* Rb3Ho2TmTe6 in C2/m: HSE06 (remark: 4f levels left out) theoretical band-gap energy 1.97 eV
* RaVS3 in Cmc21: LDA TD-DFT reflectivity R at λ = 58.4 nm 21.5 %, TD-DFT reflectivity R at λ = 30.4 nm 0.17 %, TDDFT absorption depth at 58.4 nm 9.7 nm, TDDFT absorption depth at 30.4 nm 82.1 nm